Calculated properties

DFT-r2SCAN predicts that Re2O3(PO4)2 (Pnma, No. 62) has a calculated density of 5.25 g/cm³. r²SCAN+rVV10 gives BC35N2 (Cm, No. 8) a calculated density of 2.28 g/cm³, a formation energy with respect to competing phases of 37 meV atom⁻¹, a cohesive energy E_c of 7.56 eV atom⁻¹ and a total DOS at the Fermi energy of 0.02 per eV per atom. DFT-r2SCAN gives U2Co3Ge (P6_3/mmc, No. 194) a calculated density of 13.8 g/cm³. DFT-r2SCAN predicts that HfTi2P (Cmcm) has a calculated density of 7.66 g/cm³, a formation energy with respect to competing phases of -23 meV atom⁻¹, a cohesive energy E_c of 5.72 eV atom⁻¹ and a total DOS at the Fermi energy of 0.71 per eV per atom. DFT-r2SCAN gives LaFe4Al (Cmmm) a calculated density of 6.58 g/cm³. r²SCAN+rVV10 predicts that Mn2VS4 (Cm, No. 8) has a calculated density of 3.99 g/cm³, a formation energy with respect to competing phases of 28 meV atom⁻¹, a cohesive energy E_c of 4.52 eV atom⁻¹ and a total DOS at the Fermi energy of 0.32 per eV per atom. DFT-r2SCAN gives KZr2N3 (I4/mmm) a calculated density of 4.63 g/cm³, a formation energy with respect to competing phases of 8 meV atom⁻¹ and a cohesive energy E_c of 5.98 eV atom⁻¹. DFT-r2SCAN predicts that BaCu2O2 (I41/amd) has a calculated density of 5.97 g/cm³, a formation energy with respect to competing phases of -4 meV atom⁻¹ and a cohesive energy E_c of 4.58 eV atom⁻¹. DFT-r2SCAN gives SrBi2HfO6 (R3) (remark: elastically unstable) a calculated density of 8.23 g/cm³. DFT-r2SCAN predicts that BaAu5 (P6/mmm) has a calculated density of 13.96 g/cm³, a formation energy with respect to competing phases of -39 meV atom⁻¹, a cohesive energy E_c of 3.68 eV atom⁻¹ and a total DOS at the Fermi energy of 0.48 per eV per atom. DFT-r2SCAN gives ZnNbN (Pm, No. 6) a calculated density of 7.80 g/cm³, a formation energy with respect to competing phases of 36 meV atom⁻¹, a cohesive energy E_c of 5.09 eV atom⁻¹ and a total DOS at the Fermi energy of 0.15 per eV per atom. r²SCAN+rVV10 predicts that ordered Sn0.25Ge0.75Te (Pmn2_1, No. 31) has a calculated density of 6.16 g/cm³. DFT-r2SCAN predicts that Zr2SiAsSe2 (Pmmm, No. 47) has a calculated density of 5.99 g/cm³, a formation energy with respect to competing phases of 182 meV atom⁻¹, a cohesive energy E_c of 5.05 eV atom⁻¹ and a total DOS at the Fermi energy of 0.34 per eV per atom. rev-vdW-DF2 predicts that TlBiO2 (C2/c, No. 15) has a calculated density of 8.61 g/cm³ and a formation energy with respect to competing phases of 34 meV atom⁻¹. r²SCAN+rVV10 predicts that K2SrTa2O7 (I4/mmm) has a calculated density of 6.23 g/cm³, a formation energy with respect to competing phases of -43 meV atom⁻¹ and a cohesive energy E_c of 6.40 eV atom⁻¹. r²SCAN+rVV10 predicts that CaSO4·2H2O (C2/c) has a calculated density of 2.39 g/cm³. When it is measured, the density is 2320 kg/m³, or 2.32 g/cm³ (natural).